Simulation summary

Calculations on Fe9N8 (space group #160) with r²SCAN yield a net moment of 2.00 μB/formula unit.
With r²SCAN, we obtain for Sc3CO2 (space group #15) a net moment of 0.00 μB/formula unit.
With r²SCAN, we obtain for Sr2RhRuO6 (space group C2/m) a net moment of 0.00 μB/formula unit.
With r2SCAN+U, we obtain for Ni2(TeO3)F2 (space group Pnma) a net moment of 0.00 μB/formula unit.
With r2SCAN+rVV10, we obtain for CuBaS4 (space group #83) a net moment of 0.00 μB/formula unit.
With r2SCAN+rVV10, we obtain for Zr3ScTe4 (space group #164) (remark: the magnetic order is undecided) a net moment of 0.00 μB/formula unit.
Calculations on ZnCaSrGeS5 (space group #29) with r²SCAN yield a net moment of 0.00 μB/formula unit.
Calculations on Ru2MnV (space group #225) with r²SCAN yield a net moment of 4.06 μB/formula unit.